Simulation summary

formula, symmetry, system, theory, remark, result
CsKHfO3, Cmcm, -, DFT-HSE06, -, calculated band-gap energy 5.11 eV
"cubic PbS(100)/hexagonal CdS(10-10), coincidence cell 3", -, -, r2SCAN+rVV10, -, work of separation (WoS) 0.468 J/m^2; shortest interfacial contact distance 2.65 Å; potential step due to the interface dipole -0.917 eV
Ag3MoBr6Cl2, C2/m, -, DFT-HSE06, -, calculated single-spin-channel band gap 1.63 eV
Tb2Ti2O5S2, I4/mmm, "F on O's site, site 8g at 0 0.5 0.1, in the growth that favours it most", r2SCAN with HSE06 band edges, further charges may be stable, charge-state +1 formation energy (EF at the VB maximum) -1.10 eV
Fm-3m Ni(110) on Pm-3m YPt3(110), -, -, r2SCAN+rVV10, -, work of separation (WoS) 4.15 J/m^2; shortest interfacial contact distance 2.39 Å; contact potential difference Φ(Ni) − Φ(YPt3) -0.34 eV
NiRuF5, C2/c, -, r2SCAN+U, -, shortest Ni–F distance 1.93 Å; shortest Ru–F distance 1.97 Å
LiCuH, P4/mmm, -, DFT-PBEsol, -, density of states within about 0.2 eV of the Fermi energy 0.231 states/eV per atom; average vF 8.223 10⁵ m/s; Voigt–Reuss–Hill shear modulus 33.33 GPa; Hill-averaged Young's modulus 86.27 GPa; elastic stiffness c11 144.6 GPa; elastic stiffness c12 81.44 GPa
Sc5In6, Immm, -, DFT-r2SCAN, -, shear elastic modulus 25.8 GPa; Young's modulus 68.2 GPa; lateral contraction ratio ν 0.32; D_calc 5.90 g/cm^3; inverse volume compressibility 62.0 GPa; universal anisotropy factor AU 4.5
Nb5Ru6Al, Immm, -, DFT-r2SCAN, -, aluminum electric field gradient (Vzz) 0.47 ×10²¹ V/m²; ηQ(Al) 0.85; modulus of the aluminum nuclear quadrupole coupling e²Qq/h 1.67 MHz; position of the highest-frequency peak in the aluminum NQR spectrum 0.453 MHz
Bi2AlS4Cl, C2/m, -, r2SCAN+rVV10, -, shortest Al–S distance 2.39 Å; shortest Bi–S distance 2.65 Å; shortest Bi–Cl distance 3.05 Å
non-crystalline Si0.49Al0.39Sr0.12O1.47N0.15, -, -, a learned potential, -, mass density ρm 2.819 g/cm^3; number density (ρN) 73.538 atoms/nm³; mean cationic coordination number 4.455
Na3TaO4, P4122, -, DFT-r2SCAN, -, D_calc 5.42 g/cm^3; cohesive energy per atom 5.33 eV/atom
Gd3ONTe2, Pnma, -, r2SCAN and PBEsol, -, static dielectric constant κ 20.9
C9H11NO5, P21, -, r2SCAN+rVV10, -, average electron effective mass 10.00 m0
Eu3Cu2Se4, P-1, -, DFT-r2SCAN, -, formation energy per atom -1.60 eV/atom
MnBr2Cl2, C2/c, -, r2SCAN+U+rVV10, -, calculated smallest valence-to-conduction band separation at the same k-point 0.33 eV